{"formula": "PtTe4V", "sg": "C2/m, monoclinic", "xc": "r²SCAN+rVV10", "net magnetization [T]": 0.12, "spin polarization ratio at the Fermi level [%]": 23}